Simulation summary

Task: estimate the r2SCAN meta-GGA result for MgCdTe$_{2}$ (space group R3m).
Answer: temperature coefficient of the conduction band edge at room temperature (fixed lattice) -0.24 meV/K, zero-point shift ΔE$_{CBM}$ excluding lattice expansion -23 meV and conduction band edge shift at room temperature (fixed lattice) -84 meV

Q: What does r2SCAN meta-GGA give for BeBr$_{2}$ (space group Ibam)?
A: The temperature coefficient of the conduction band edge at room temperature (fixed lattice) is -0.12 meV/K, the zero-point shift ΔE$_{CBM}$ excluding lattice expansion is -98 meV and the conduction band edge shift at room temperature (fixed lattice) is -108 meV.